formula  space group  functional  remark  result
CsNO₃  Pmmn, no. 59  r2SCAN  -  total spin moment 0.00 μB/formula unit
Ca₃Y₂Si₃O₁₂  Ia3̄d, no. 230  r2SCAN  -  magnetic moment 0.00 μB per formula unit
MgNiF₆  R3̄, no. 148  r2SCAN  -  net magnetic moment 0.00 μB per formula unit
Ba₃Fe₂PbO₉  P3̄m1, no. 164  PBEsol+SOC  not the ground state  magnetic moment 7.85 μB/formula unit
triphylite (LiFePO₄)  -  optB88-vdW  in its own antiferromagnetic order  total magnetic moment per formula unit 0.00 μB
HfNbTiO6  P3m1  LDA  another spin order may be lower  total spin moment per formula unit 0.97 μB
In₂ScTi₅Ag₄  I4/mmm, no. 139  r2SCAN  another spin order may be lower  net magnetic moment 6.44 μB per formula unit
NiWN2  P63/mmc  r2SCAN  -  magnetic moment 0.00 μB/formula unit
Zr₂FeRh  Cmmm, no. 65  OFR2  another spin order may be lower  total spin moment 0.76 μB per formula unit
NaMn2AlO6  C2/m  r2SCAN+rVV10  the magnetic order is undecided  net magnetic moment 6.0 μB/formula unit
V₅Fe₆Ni  Immm, no. 71  r2SCAN  -  net magnetic moment 6.74 μB per formula unit
TaMoSe  P4/nmm, no. 129  r2SCAN+rVV10  -  magnetic moment 0.00 μB/formula unit
Be₄ReN₅  I4̄, no. 82  r2SCAN  -  total spin moment 0.00 μB per formula unit
Li₅Fe₃O₈  C2/m, no. 12  r2SCAN+U  the magnetic order is undecided  total spin moment 3.00 μB per formula unit
NdOI  P4/nmm, no. 129  LDA (VWN)  other calculations of this phase find no net moment  net magnetic moment 3.0 μB/formula unit
K6Si2H5S4F  C2  HSE06  -  total spin moment 0.00 μB/formula unit
Na6Pt3H10  Fmmm  r2SCAN  -  total magnetic moment per formula unit 0.00 μB
AgMnAuAsTe₄  I4̄, no. 82  AM05  another spin order may be lower  net moment 3.97 μB/formula unit
CoB₂O₃F₂  Cm, no. 8  r2SCAN+U  -  total spin moment 0.00 μB per formula unit
CoNb₂O₆  P4₂/mnm, no. 136  HSE06  other calculations of this phase find no net moment  total spin moment 3.00 μB per formula unit
Ba₂NiUO₆  Fm3̄m, no. 225  r2SCAN+U  the magnetic order is undecided  total magnetic moment 2.0 μB per formula unit
RbGa₂I₈  C2/m, no. 12  r2SCAN+rVV10  -  total magnetic moment per formula unit 0.00 μB
LaZr₂N₂  Immm, no. 71  r2SCAN  -  net moment per formula unit 0.00 μB
LuFeO₃  Pnma, no. 62  r2SCAN+rVV10  -  magnetic moment 0.00 μB/formula unit